Simulation summary

Within r2SCAN+rVV10, Be2I8Np [C2/m] is found to have a volume of the unit cell of 835.6 Å³, a number of formula units Z of 2 and a volume per atom of 37.98 Å³.